Formula & Symmetry & Case & Theory & Result & experiment \\
\hline
MgZnO (37.5% Mg)/MgZnO (18.75% Mg) heterojunction grown on ZnO(0001) & - & - & HSE06 + SOC & ΔE_c (second layer relative to the first layer) -0.292 eV; calculated E_g(first layer) 3.341 eV; calculated E_g(second layer) 2.857 eV & - \\
GaAgO2 & #33 & shear strain of +3.6% between the [001] and [010] directions & HSE06 & calculated band gap 1.84 eV & unstrained GaAgO2 (β, cristobalite structure, Pna21): band gap = 2.18 eV \\